Simulation summary

Ti3Mn2Ga3 (P-62m) / DFT-r2SCAN / interband contribution to ε_2 at 0.5 eV: 53 / interband contribution to ε_2 at 0.75 eV: 46 / interband contribution to ε_2 at 1 eV: 45 / interband contribution to ε_2 at 1.25 eV: 34 / interband contribution to ε_2 at 1.5 eV: 35 / interband contribution to ε_2 at 2 eV: 21
HfTi₂InN (P4/mmm) / DFT-r2SCAN / interband contribution to ε_2 at 0.5 eV: 58 / interband contribution to ε_2 at 0.75 eV: 40 / interband contribution to ε_2 at 1 eV: 31 / interband contribution to ε_2 at 1.25 eV: 23 / interband contribution to ε_2 at 1.5 eV: 18 / interband contribution to ε_2 at 2 eV: 16
CaNiCuGa₂ (I4̄m2) / DFT-r2SCAN / interband contribution to ε_2 at 3 eV: 6.8 / interband contribution to ε_2 at 5 eV: 6.5
MgIr₂Ga (P4/mmm) / DFT-r2SCAN / interband contribution to ε_2 at 3 eV: 13 / interband contribution to ε_2 at 5 eV: 6.3
Ag₉InAl₂ (P4/mmm) / DFT-r2SCAN / interband contribution to ε_2 at 3 eV: 6.4 / interband contribution to ε_2 at 5 eV: 4.1
ZnInGa (F4̄3m) / DFT-r2SCAN / interband contribution to ε_2 at 0.5 eV: 22 / interband contribution to ε_2 at 0.75 eV: 14 / interband contribution to ε_2 at 1 eV: 15 / interband contribution to ε_2 at 1.25 eV: 54 / interband contribution to ε_2 at 1.5 eV: 88 / interband contribution to ε_2 at 2 eV: 19
Au₂NbAl (P4/mmm) / DFT-r2SCAN / interband contribution to ε_2 at 3 eV: 17 / interband contribution to ε_2 at 5 eV: 8.0
TaPd₁₂Zn₃ (P4/mmm) / DFT-r2SCAN / interband contribution to ε_2 at 0.5 eV: 81 / interband contribution to ε_2 at 0.75 eV: 70 / interband contribution to ε_2 at 1 eV: 37 / interband contribution to ε_2 at 1.25 eV: 27 / interband contribution to ε_2 at 1.5 eV: 29 / interband contribution to ε_2 at 2 eV: 30
NbPd4Al5 (P4/mmm) / DFT-r2SCAN / interband contribution to ε_2 at 0.5 eV: 78 / interband contribution to ε_2 at 0.75 eV: 46 / interband contribution to ε_2 at 1 eV: 28 / interband contribution to ε_2 at 1.25 eV: 21 / interband contribution to ε_2 at 1.5 eV: 18 / interband contribution to ε_2 at 2 eV: 12
Y₂Pt₄SnGe₃ (P4̄m2) / DFT-r2SCAN / interband contribution to ε_2 at 0.5 eV: 38 / interband contribution to ε_2 at 0.75 eV: 21 / interband contribution to ε_2 at 1 eV: 19 / interband contribution to ε_2 at 1.25 eV: 19 / interband contribution to ε_2 at 1.5 eV: 17 / interband contribution to ε_2 at 2 eV: 14
SrLa4Se5 (I4/mmm) / r2SCAN+rVV10 / interband contribution to ε_2 at 3 eV: 1.2 / interband contribution to ε_2 at 5 eV: 7.4
Li₄Rh₂TlIn (P4̄m2) / DFT-r2SCAN / interband contribution to ε_2 at 0.5 eV: 37 / interband contribution to ε_2 at 0.75 eV: 45 / interband contribution to ε_2 at 1 eV: 27 / interband contribution to ε_2 at 1.25 eV: 16 / interband contribution to ε_2 at 1.5 eV: 17 / interband contribution to ε_2 at 2 eV: 11
Pd₂PtAg (Cmmm) / DFT-r2SCAN / interband contribution to ε_2 at 0.5 eV: 109 / interband contribution to ε_2 at 0.75 eV: 51 / interband contribution to ε_2 at 1 eV: 32 / interband contribution to ε_2 at 1.25 eV: 22 / interband contribution to ε_2 at 1.5 eV: 19 / interband contribution to ε_2 at 2 eV: 14
ScCu₃Zn₉ (C2/m) / DFT-r2SCAN / interband contribution to ε_2 at 3 eV: 18 / interband contribution to ε_2 at 5 eV: 5.3
Ba₂NiAs₃ (Fmmm) / r2SCAN+rVV10 / interband contribution to ε_2 at 3 eV: 8.2 / interband contribution to ε_2 at 5 eV: 5.9
Ag₄Au₄Ge (I4/mmm) / DFT-r2SCAN / interband contribution to ε_2 at 3 eV: 6.9 / interband contribution to ε_2 at 5 eV: 4.5